tetragonal ZnNbHf2 (P4/mmm)
functional: r2SCAN
total DOS at the Fermi energy calculated with SOC: 1.07 per eV per atom
cohesive energy E_c including the spin-orbit interaction: 5.05 eV/atom

orthorhombic Sn7Ni2Ca3 (Cmmm)
functional: r2SCAN
total DOS at the Fermi energy calculated with SOC: 0.46 per eV per atom

Hf2Rh5GaB2 (P4/mbm)
functional: r2SCAN
total DOS at the Fermi energy calculated with SOC: 0.39 per eV per atom

hexagonal Ta2MgB6 (P6/mmm)
functional: r2SCAN
total DOS at the Fermi energy calculated with SOC: 0.15 per eV per atom
cohesive energy E_c including the spin-orbit interaction: 6.59 eV/atom

hexagonal SnNi2Sc (P63/mmc)
functional: r2SCAN
total DOS at the Fermi energy calculated with SOC: 0.33 per eV per atom

hexagonal InAuCu6 (P-6m2)
functional: r2SCAN
total DOS at the Fermi energy calculated with SOC: 0.25 per eV per atom

monoclinic InZnIrLa2 (P21/m)
functional: r2SCAN
total DOS at the Fermi energy calculated with SOC: 0.59 per eV per atom

HfTiIrPd (F-43m)
functional: r2SCAN
total DOS at the Fermi energy calculated with SOC: 0.86 per eV per atom